Computed values

compound & symmetry & functional & bulk modulus B [GPa] \\
\hline
Zn$_{4}$AuBa$_{5}$ & P4/mmm & r²SCAN & 25 \\
KZnSb & P-6m2 & r²SCAN & 29 \\